Computed values

At the DFT-r2SCAN level, LiNb₃O₈ (space group C2/c) (at 300 kelvin) shows a median phonon MFP for thermal transport of 17 nm, a median phonon group velocity (heat-carrying modes) of 3.0 km/s and a median relaxation time of heat-carrying phonons of 4.7 ps. At the r2SCAN+U+rVV10 level, RbCdFeBr5 (space group C2/c) shows an energy above the convex hull of 58 meV per atom and a density of 4.20 g/cc. At the DFT-r2SCAN level, Hf₅In₆Zr (space group Immm) shows a V_zz(Zr) of 5.48 ×10²¹ V/m², an asymmetry parameter of the electric field gradient at Zr of 0.00, a magnitude of e²qQ/h at the Zr site of 23.3 MHz and a maximum zirconium nuclear quadrupole resonance (NQR) frequency of 6.99 MHz. At the DFT-HSE06 level, AlPS4 (space group P222) shows a calculated minimum vertical gap between the valence and conduction bands of 3.86 eV. At the DFT-r2SCAN level, CaAg2SiTe4 (space group I-42m) shows a powder d_eff of 51.3 pm/V, a largest nonlinear optical coefficient d with fundamental and second harmonic polarised in the same direction of 70.1 pm/V and a Miller coefficient of 0.190 pm/V. According to DFT-r2SCAN, Ti2NbC2 (space group R-3m) has an enthalpy of formation of -0.78 eV per atom. At the DFT-r2SCAN level, Be₃Ca₃O₁₂Te₂ (space group Ia3̄d) shows a conduction-band density of states effective mass of 0.72 m₀, a hole density-of-states effective mass of 5.71 m₀, a minimum CB to CB+1 separation ΔE_min around the CBM of 0.33 eV, an effective electron mass m_n* in the direction of lowest mass of 0.77 m₀, a heaviest principal electron mass of 0.77 m₀ and a magnitude of the exchange splitting of the conduction band edge of 0.00 eV. At the DFT-r2SCAN level, Cu₂Si₂Y (space group P4/nmm) shows a ratio of absorption cross-section to particle volume for a small sphere suspended in water at wavelengths of 400 to 700 nm of 14 μm²/μm³ and a ratio of absorption cross-section to particle volume for a small sphere suspended in water at wavelengths of 700 to 1350 nm of 6.8 μm²/μm³. According to DFT-HSE06, HfZrMoN2 (space group R3m) has an enthalpy of formation of -1.16 eV per atom. According to r2SCAN with HSE06 band edges, the S_{P} defect in As₂LaP₃ (space group P2₁/m) (at (0.28, 0.25, 0.93), Wyckoff 2e, for the growth condition that minimizes the defect's E_f) has a formation energy in the +1 charge state with the Fermi level at the valence band maximum of 2.23 eV, a formation energy in the 0 charge state with the Fermi level at the valence band maximum of 1.95 eV and a formation energy in the -1 charge state with the Fermi level at the valence band maximum of 1.96 eV. At the r2SCAN+U level, Mo₃O₅ (space group P2₁/c) shows an enthalpy of formation of -1.93 eV per atom. According to DFT-HSE06, the neutral V_{Y} defect in AlPd₆Y (space group P4/mmm) (pure-element reservoirs, 32-atom supercell) (remark: doubtful: it includes the strain energy of another functional's geometry) has a formation energy E_f of 5.81 eV. According to OFR2, F₆Li₂Pt (space group Fm3̄m) has a m_e* of 1.25 m₀. At the DFT-r2SCAN level, Ag₃MgPd₆ (space group P2₁/m) shows a density of states at the Fermi energy of 0.49 per eV per atom. At the DFT-r2SCAN level, Cu₂La₄N (space group I4/mmm) shows a V_zz(Cu) of 5.73 ×10²¹ V/m², an asymmetry parameter of the electric field gradient at Cu of 0.00, a magnitude of e²qQ/h at the Cu site of 30.5 MHz, a maximum copper nuclear quadrupole resonance (NQR) frequency of 15.3 MHz, a V_zz(N) of 1.72 ×10²¹ V/m² and an asymmetry parameter of the electric field gradient at N of 0.00. At the DFT-r2SCAN level, Ca₁₀F₂O₂₄S₃Si₃ (space group P6̄) shows a magnetic moment per atom of 0.00 μB per atom. According to DFT-r2SCAN, VNiGe (space group Pnma) has a largest magnetic moment from the spin density integrated over an atomic sphere of 1.72 μB and an energy difference E_non-AM − E_AM between the most stable non-altermagnetic and altermagnetic orders of -67 meV per magnetic atom. According to r2SCAN with spin–orbit coupling, valence-band holes in alpha-O₃W (space group P4/ncc) (remark: The undoped crystal's own electrons and holes change the coefficient by 10 μV/K or more up to 10¹⁸ per cm³ at 900 K, and the second set's often at heavier doping and lower temperature too. Those values hang on the gap, and on giving electrons and holes the same relaxation time. r2SCAN usually makes a gap too narrow. HSE06 gives these bands a gap of 2.33 eV) has a Seebeck coefficient at 900 K and a carrier concentration of 1e+18 cm⁻³ of 850 μV K⁻¹, a Seebeck coefficient at 900 K and a carrier concentration of 1e+19 cm⁻³ of 694 μV K⁻¹, a Seebeck coefficient at 900 K and a carrier concentration of 1e+20 cm⁻³ of 496 μV K⁻¹ and a Seebeck coefficient at 900 K and a carrier concentration of 1e+21 cm⁻³ of 298 μV K⁻¹. At the r2SCAN+rVV10 level, Fm-3m CsF(110) on Imma Zn2SnO4(010) [spinel (110)], fit 2 shows an ideal work of separation of 1.15 J/m², a shortest distance across the interface of 2.07 angstrom and an interfacial dipole energy of -2.41 eV. According to DFT-HSE06, CK₂P₂ (space group C2/m) has a density of 1.701 g/cc, an average distance from each atom to its closest neighbor of 2.191 angstrom, a lattice parameter a of 6.889 angstrom, a length of lattice vector b of 6.745 angstrom, a length of lattice vector c of 6.694 angstrom and an angle β between the conventional lattice vectors a and c of 107.2 deg. According to DFT-PBEsol, Mn₄O₉P₂ (space group Pnma) has a reciprocal of the direction-averaged inverse hole effective mass of 2.329 m₀, a polycrystalline shear modulus in the Voigt-Reuss-Hill approximation of 30.95 GPa, a Young's modulus E in the Hill approximation of 82.85 GPa, a maximum local spin moment of 4.199 μB, a Voigt-Reuss-Hill Poisson ratio ν_VRH of 0.338 and a polycrystalline longitudinal sound velocity of 5.841 km/s. At the HSE06 with spin–orbit coupling level, Si0.375Ge0.625/Ge0.875Sn0.125 on Ge(001) shows an E_v(first layer) - E_v(second layer) of -0.474 eV and a calculated E_g(first layer) of 0.719 eV. According to r2SCAN+rVV10, Ga3S (space group R-3m) has a shear modulus of elasticity of 36 GPa and a Young's modulus of elasticity of 91 GPa. At the DFT-r2SCAN level, Fe₇Hf₂ (space group C2/m) shows a DOS(E_F) (with SOC) of 0.54 per eV per atom and a cohesive energy per atom with spin-orbit coupling (SOC) of 5.06 eV per atom.